formula, space group, theory, result
rhombohedral Mg2O6TaV, R3, r²SCAN+U, phonon entropy at 50 K 6 J/(mol K); phonon entropy at 100 K 30 J/(mol K); phonon entropy at 200 K 100 J/(mol K); phonon entropy at 298 K 166 J/(mol K); phonon entropy at 600 K 315 J/(mol K); phonon entropy at 1000 K 436 J/(mol K)
LaNiPdZn, R3m, r2SCAN, energy above the ground-state hull 48 meV/atom; E_coh 4.08 eV atom⁻¹; DOS at the Fermi level 0.49 per eV per atom; unenhanced Sommerfeld coefficient γ 4.60 mJ/(mol K²); theoretical density 7.95 g/cc
MgZrIr2, Fm-3m, r2SCAN, energy above the ground-state hull 0.0 meV/atom; E_coh 6.25 eV atom⁻¹; DOS at the Fermi level 0.08 per eV per atom; unenhanced Sommerfeld coefficient γ 0.76 mJ/(mol K²); theoretical density 12.76 g/cc; formation energy per atom including spin-orbit coupling -0.819 eV atom⁻¹
cubic LuNaRhSb, P-43m, PBEsol+DMFT, Sommerfeld constant 3.232 mJ/(mol K²)